| crystal | space group | case | functional | remark | result |
|---|---|---|---|---|---|
| triclinic ordered Na0.5Li0.5BNH5 | P-1, triclinic | - | DFT-HSE06 | - | calculated band gap 5.53 eV |
| trigonal AgBr6CsSe | P312, trigonal | - | r2SCAN+rVV10 | - | electron density of states mass 8.7 m_e; effective density of conduction states at 300 K 6.4e+20 per cm³; distance to the next conduction band 0.01 eV; hole mass 9.2 m_e; hole density of states mass 13 m_e; effective density of valence states at 300 K 1.2e+21 per cm³ |
| SrYAgSe2S | Cmcm | at 600 K | DFT-r2SCAN | - | median free path (heat carriers) 6.7 nm; median speed (heat carriers) 2.0 km/s; median lifetime (heat carriers) 3.3 ps |
| orthorhombic B2Ca3N4 | Pnnm, orthorhombic | Ca vacancy (VCa), crystallographic site 2a located at 0, 0, 0 | r2SCAN with HSE06 band edges | further charges may be stable | transition level above valence band (-1/-2) 0.72 eV; transition level below conduction band (-1/-2) 2.85 eV |